{"formula": "orthorhombic AlSiCN", "sg": "Pmn2₁", "case": "(130) slab", "xc": "r2SCAN+rVV10", "surface energy γ [J/m2]": 2.77}